DFT results

r2SCAN meta-GGA run on monoclinic protactinium plutonium zirconium nitride (Pa2Pu3ZrN6) (#12) finished: NN Zr–N separation = 2.33 Å, NN Pa–N separation = 2.37 Å, NN Pu–N separation = 2.52 Å
r2SCAN+rVV10 run on ML α-In2Se3 (tetrahedral In down)/Cd (0001) interface finished: unrelaxed W_sep = 0.360 J/m^2, interlayer distance = 3.331 Å, contact work function = 3.904 eV, vacuum level change (sheet-covered minus bare surface) = 1.519 eV
r2SCAN meta-GGA run on orthorhombic zirconium molybdenum nitride (ZrMo2N4) (#60) finished: theoretical density = 7.12 g/cc, decomposition energy ΔEd (compound minus competing phases) = -150 meV atom⁻¹, cohesive energy = 6.28 eV atom⁻¹
r2SCAN meta-GGA run on Sr3PdIn3Sn2 (P-62m) finished: reflectance trough wavelength = 480 nm, reflectance at the dip = 49 %
r2SCAN+rVV10 run on non-crystalline Si18C82 (2.213 g/cc) (remark: a learned potential made the glass) finished: elastic modulus = 206.444 GPa, average number of nearest neighbors per atom = 3.270, average bond length = 1.633 Å, energy of formation from the elements = 0.569 eV atom⁻¹, hydrostatic stress (compression positive) = -1.961 GPa
r2SCAN meta-GGA run on Ba3Ag9Al2 (Immm) finished: DOS at EF = 0.48 per eV per atom
r2SCAN+rVV10 run on NiSi2 (111)/LaNbO4 (110) (remark: this method failed a lab check: work of separation) finished: interface separation energy = 0.876 J/m^2
r2SCAN+rVV10 with HSE06 band edges run on LiI (100) on GaSb (110) finished: valence band step from GaSb to LiI = -1.98 eV, conduction band step from GaSb to LiI = 2.37 eV
r2SCAN meta-GGA run on Pd9PtSb2 (P4/mmm) finished: average Bader volume of Pd = 15.4 Å3, average Bader volume of Pt = 17.6 Å3, average Bader volume of Sb = 16.8 Å3
N12 run on cubic Li-Nb-Os-Sn compound LiNbOsSn (#216) finished: hole effective mass mh* harmonically averaged over directions = 0.494 m_0, Voigt–Reuss–Hill shear modulus = 91.24 GPa, modulus of elasticity (Hill average) = 234.9 GPa, c11 = 269.5 GPa, c12 = 141.3 GPa
r2SCAN meta-GGA run on monoclinic Li5Cu(PO4)2 (#6) finished: lattice thermal conductivity along the a axis at 300 K from the Boltzmann transport equation with r2SCAN = 3.69 W/m-K, b-axis lattice thermal conductivity at 300 K from the Boltzmann transport equation with r2SCAN = 3.16 W/m-K, lattice thermal conductivity along the c axis at 300 K (BTE, r2SCAN) = 2.76 W/m-K, mean free path above which phonons carry half of the heat at 300 K (Boltzmann transport, r²SCAN) = 16.6 nm, κL (avg., isotopically pure, 300 K, r2SCAN-BTE) = 3.25 W/m-K, Γ_4ph/Γ_total of heat-carrying phonons at 300 K (r2SCAN, BTE) = 15.1 %
r2SCAN meta-GGA run on rhombohedral Zr5C4N (#166) finished: ⟨ε2^inter⟩ (800–2500 nm) = 12